With r²SCAN+U, we obtain for Fe2VO4 [Imma] a unit cell volume of 301.0 Å³ and a number of atoms in the cell of 28. With r²SCAN+U, we obtain for K3 O6 V2 [I4/mmm] a conventional cell volume (Z = 4) of 621.3 Å³ and a volume per atom of 14.12 Å³. With r²SCAN+rVV10, we obtain for Mo4 Re1 S12 Ta1 [P6̄] a unit cell volume of 327.4 Å³ and a number of formula units Z of 1. Calculations on ordered Cd₀.₂₅Zn₀.₇₅S [P3m1] with PET-OMAD-S (machine-learned potential) yield a unit cell volume of 164.2 Å³, a number of atoms in the cell of 8 and a volume per atom of 20.53 Å³. Calculations on IrCo6 [R-3] with DFT-PBEsol yield a volume of the conventional unit cell (hexagonal axes, Z = 3) of 229.9 Å³. With DFT (r2SCAN), we obtain for Ba5 Ni1 O2 [P2₁/m] a unit cell volume (32 atoms) of 1372 Å³. With PET-OMat-S (machine-learned potential), we obtain for C2 Pd1 Rb2 [P3̄m1] a conventional cell volume (5 atoms) of 136.8 Å³. Calculations on N2 Sn1 Sr1 [P4/nmm] with DFT-PBE yield a unit-cell volume (8 atoms) of 137.0 Å³.